Simulation summary

With HSE06 hybrid DFT, we obtain for Rb5SbS4Br2 (Amm2) a calculated minimum direct energy gap of 3.59 eV, a calculated energy gap including spin-orbit interaction of 3.49 eV and a calculated SOC-corrected minimum direct gap of 3.60 eV. Calculations on MoFeB2 (Amm2) with r2SCAN meta-GGA yield a Mo 4d orbital occupancy per atom of 5.2, a barycentre of the filled part of the Mo 4d band referenced to the Fermi energy of -3.78 eV, a Fe 3d orbital occupancy per atom of 6.6, a barycentre of the filled part of the Fe 3d band referenced to the Fermi energy of -3.19 eV, a B 2p orbital occupancy per atom of 2.6 and a barycentre of the filled part of the B 2p band referenced to the Fermi energy of -5.42 eV. With HSE06 hybrid DFT, we obtain for Cs3NpO2Cl4 (C2/c) a calculated energy band gap of 4.07 eV. With r2SCAN meta-GGA, we obtain for Sr3IrZn (Pmmn) a D(EF) with spin-orbit interaction of 0.60 per eV per atom.